Simulation summary

1. orthorhombic PNbSe₄ (Cmmm, #65): PBE volume of the unit cell (Z = 2) 282.9 Å³, volume per atom 23.57 Å³
2. monoclinic LiMgCdAlS₄ (Pc, #7): r²SCAN+rVV10 volume of the unit cell (Z = 2) 344.5 Å³
3. monoclinic In₃GaBNP₄ (Cm, #8): HSE06 volume of the unit cell 381.2 Å³, number of atoms in the cell 20
4. TlAg2ScF6 (R-3): r2SCAN volume of the unit cell (hexagonal axes, Z = 3) 506.1 Å³, volume per atom 16.87 Å³
5. hexagonal boron nitride (BN) (P6̄m2, #187): r2SCAN volume of the unit cell 37.20 Å³, number of formula units Z 2, volume per atom 9.300 Å³
6. monoclinic SrOBr (C2/m, #12): PET-MAD-S 1.6+D3(BJ) (machine-learned potential) volume of the unit cell (12 atoms) 287.2 Å³
7. tetragonal magnesium tin sulfide MgSn₄S₅ (I4/m, #87): MACE-MPA-0 (machine-learned potential) volume of the unit cell (Z = 2) 485.4 Å³
8. orthorhombic yttrium nickel germanide Y₄Ni₃Ge (Pmm2, #25): r2SCAN volume of the unit cell (Z = 1) 167.4 Å³, volume per atom 20.93 Å³
9. cubic Ca-Zn compound CaZn (Pm3̄m, #221): mBEEF volume of the unit cell 50.64 Å³, number of atoms in the cell 2, volume per atom 25.32 Å³
10. TiMoN2 (P-3m1): PBEsol volume of the unit cell 38.41 Å³, number of formula units Z 1
11. monoclinic K₂CdP₂O₇ (C2, #5): r2SCAN volume of the unit cell (24 atoms) 363.4 Å³
12. cubic Li-Sc-Ag-Al compound LiScAgAl (F4̄3m, #216): HSE06 volume of the unit cell 270.9 Å³, number of atoms in the cell 16
13. Li4RhAlGe2 (P-4m2): r2SCAN volume of the unit cell 111.8 Å³, number of formula units Z 1
14. monoclinic titanium tantalum niobium nitride TiTaNbN₃ (C2, #5): r2SCAN volume of the unit cell (Z = 2) 124.1 Å³
15. monoclinic tin rhenium telluride SnReTe₄ (C2/m, #12): rVV10 volume of the unit cell (Z = 2) 359.9 Å³, volume per atom 29.99 Å³
16. Sc2ZrIn (P4/mmm): r2SCAN volume of the unit cell 92.55 Å³, number of atoms in the cell 4
17. PbS (Cmcm): LDA volume of the unit cell (8 atoms) 195.3 Å³
18. orthorhombic lanthanum yttrium indium sulfide LaYIn₂S₆ (Pmn2₁, #31): PET-OMat-S (machine-learned potential) volume of the unit cell (Z = 2) 464.5 Å³
19. trigonal Pd-Ag-Ga compound Pd₂AgGa₂ (P3̄m1, #164): PBEsol volume of the unit cell (5 atoms) 83.41 Å³
20. monoclinic Pr-Ir-Cu compound Pr₂IrCu (P2₁/m, #11): PBEsol volume of the unit cell 186.6 Å³, number of formula units Z 2, volume per atom 23.33 Å³
21. monoclinic HgZn₃Te₂S₂ (Cm, #8): rMS-RPBEl volume of the unit cell 414.4 Å³, number of formula units Z 2, volume per atom 25.90 Å³
22. monoclinic Mo₂AsP₃ (Cm, #8): PBEsol volume of the unit cell 179.0 Å³, number of formula units Z 2, volume per atom 14.92 Å³
23. tetragonal Cu₃Sc₂AlSiSe₈ (P4̄, #81): PET-OMat-S (machine-learned potential) volume of the unit cell (Z = 1) 366.7 Å³
24. monoclinic C₈H₂CrN₂O₅ (C2/c, #15): r²SCAN+rVV10 volume of the unit cell (Z = 8) 1925 Å³
25. tetragonal Ti-In compound Ti₃In (P4/mmm, #123): optB88-vdW volume of the unit cell 72.22 Å³, number of atoms in the cell 4
26. orthorhombic W-Mo compound WMo (Cmmm, #65): PBEsol volume of the unit cell 61.96 Å³, number of formula units Z 2, volume per atom 15.49 Å³
27. monoclinic Si₆Ge₅Sn (Cm, #8): PBE volume of the unit cell (Z = 2) 550.9 Å³
28. rhombohedral magnesium aluminate (MgAl₂O₄) (R3m, #160): PBEsol volume of the unit cell (hexagonal axes, 168 atoms) 1597 Å³
29. trigonal strontium calcium nitride SrCa₂N₂ (P3̄m1, #164): WC volume of the unit cell (Z = 1) 90.71 Å³, volume per atom 18.14 Å³
30. SrLaLiSSe2 (Cmcm): HSE06 volume of the unit cell 623.4 Å³, number of atoms in the cell 24
31. cubic Ag-Sn compound AgSn₂ (Fm3̄m, #225): PBEsol volume of the unit cell (Z = 4) 297.8 Å³, volume per atom 24.81 Å³
32. rhombohedral tin telluride (SnTe) (R3̄m, #166): rev-vdW-DF2 volume of the unit cell (hexagonal axes, 12 atoms) 403.7 Å³